Computed values

[PBEsol+DMFT] TiZrSn2P2 (P4mm, tetragonal): electronic specific heat coefficient = 7.788 mJ/(mol K²)